According to r2SCAN, CaPd2Sn (space group Pna2_1) has a volume of the unit cell of 336.7 Å³ and a number of atoms in the cell of 16.

According to HSE06, KLi2As (space group Pmmn) has a volume of the unit cell of 186.2 Å³, a number of formula units Z of 2 and a volume per atom of 23.28 Å³.

According to PBEsol, Ca2GaSbO6 (space group C2/m) has a volume of the unit cell (Z = 2) of 230.5 Å³.

According to r2SCAN, Cs2CaH2F2 (space group I4/mmm) has a volume of the unit cell of 316.4 Å³ and a number of atoms in the cell of 14.

According to PET-OMAD-S (machine-learned potential), PbGe9 (space group Imm2) has a volume of the unit cell (Z = 2) of 487.7 Å³.

According to r2SCAN+rVV10, CaCuB (space group P-6m2) has a volume of the unit cell of 47.89 Å³, a number of atoms in the cell of 3 and a volume per atom of 15.96 Å³.

According to r2SCAN+rVV10, Cd2Zn5Fe2S10 (space group P21) has a volume of the unit cell of 793.4 Å³ and a number of formula units Z of 2.

According to r2SCAN+D3(BJ), In3BiSSeTe4 (space group Cm) has a volume of the unit cell (Z = 2) of 588.5 Å³.

At the PBEsol level, Ag2Li2Ta3NbO12 (space group R3) shows a volume of the unit cell (hexagonal axes) of 684.6 Å³ and a number of formula units Z of 3.

According to r2SCAN, Rb3LiSb4O12 (space group R3) has a volume of the unit cell (hexagonal axes) of 991.2 Å³ and a number of formula units Z of 3.

At the r2SCAN level, Y3Ni2PdIn3 (space group P-62m) shows a volume of the unit cell (Z = 1) of 186.3 Å³ and a volume per atom of 20.70 Å³.

At the PET-OMAD-S (machine-learned potential) level, BaSn3 (space group P6_3/mmc) shows a volume of the unit cell of 245.1 Å³ and a number of atoms in the cell of 8.

According to r2SCAN, MgIr4Ga3 (space group P4/mmm) has a volume of the unit cell of 111.2 Å³ and a number of formula units Z of 1.

According to r2SCAN, Cs3TlF6 (space group Fm-3m) has a volume of the unit cell of 963.6 Å³ and a number of atoms in the cell of 40.

At the LDA level, In4As3Bi (space group Amm2) shows a volume of the unit cell of 475.3 Å³ and a number of formula units Z of 2.

At the HSEsol level, Al2CTe (space group Pna21) shows a volume of the unit cell (16 atoms) of 292.5 Å³.

According to r2SCAN+rVV10, Ca4Zn2Sb2Te3 (space group P-3m1) has a volume of the unit cell of 316.5 Å³, a number of formula units Z of 1 and a volume per atom of 28.77 Å³.

According to r2SCAN+rVV10, BiBrCl2 (space group Cm) has a volume of the unit cell (16 atoms) of 521.9 Å³.

According to PET-OMat-S (machine-learned potential), Na2ScBiSb (space group P4/nmm) has a volume of the unit cell of 314.5 Å³ and a number of formula units Z of 2.

According to r2SCAN+rVV10, C5H11NO2S (space group P2_1) has a volume of the unit cell of 692.0 Å³ and a number of atoms in the cell of 80.

According to r2SCAN, RhN (space group Fm-3m) has a volume of the unit cell of 79.84 Å³ and a number of formula units Z of 4.

At the r2SCAN level, K3SeO4H (space group P-43m) shows a volume of the unit cell of 173.9 Å³ and a number of formula units Z of 1.

According to r2SCAN, Hf4C3N (space group Cmmm) has a volume of the unit cell (Z = 2) of 195.3 Å³.

At the r2SCAN level, Tb5O4F7 (space group Aem2) shows a volume of the unit cell (64 atoms) of 846.1 Å³.

At the r2SCAN level, Ni5Cu2Ga (space group I4/mmm) shows a volume of the unit cell (16 atoms) of 176.0 Å³.

According to HSEsol, K16TlBi7Cl40 (space group Cm) has a volume of the unit cell (Z = 2) of 3438 Å³.

At the PBEsol+U level, ordered Hf0.5Zr0.5SiO4 (space group Immm) shows a volume of the unit cell of 244.7 Å³, a number of atoms in the cell of 24 and a volume per atom of 10.19 Å³.

At the MACE-MPA-0 (machine-learned potential) level, Li4Zn4As3P (space group P-43m) shows a volume of the unit cell of 208.0 Å³, a number of formula units Z of 1 and a volume per atom of 17.33 Å³.

According to r2SCAN, Li (lithium metal) (space group P6_3/mmc) has a volume of the unit cell of 179.0 Å³ and a number of atoms in the cell of 8.

According to OFR2, Mg2Al (space group P2_1/m) has a volume of the unit cell of 120.3 Å³ and a number of formula units Z of 2.

At the r2SCAN level, YSiBO5 (space group P3_121) shows a volume of the unit cell of 250.3 Å³ and a number of formula units Z of 3.

According to r2SCAN, LaFe2Sn2 (space group I4/mmm) has a volume of the unit cell (10 atoms) of 220.9 Å³.